Computed values

AgCd2GaO4 (silver cadmium gallium oxide) in Pmn21 was studied in PBEsol, where its unit cell volume (Z = 2) equals 235.6 Å³ and its volume per atom equals 14.73 Å³.

Within PET-MAD-S 1.6 (machine-learned potential), Ta3NbW4 in Cmmm is found to have a unit cell volume of 270.1 Å³, a number of atoms in the cell of 16 and a volume per atom of 16.88 Å³.

Within HSE06, TiAgAl intermetallic in P63/mmc is found to have a unit cell volume of 99.15 Å³ and a number of formula units Z of 2.

Within r2SCAN+D4, LiAg2PSe4 in I-42m is found to have a volume of the unit cell of 390.5 Å³ and a number of atoms in the cell of 16.

Within r2SCAN, BaSn3O4 in P-62c is found to have a unit cell volume of 312.8 Å³, a number of atoms in the cell of 16 and a volume per atom of 19.55 Å³.

spinel CdFe2O4 in Fd-3m was studied in PBEsol, where its cell volume equals 583.0 Å³, its number of formula units Z equals 8 and its volume per atom equals 10.41 Å³.

BaRu2AsP in I4mm was studied in HSE06, where its unit-cell volume (Z = 2) equals 203.5 Å³ and its volume per atom equals 20.35 Å³.

Within r2SCAN+U, MgMn2O4 in I41/amd is found to have a volume of the unit cell (28 atoms) of 306.0 Å³.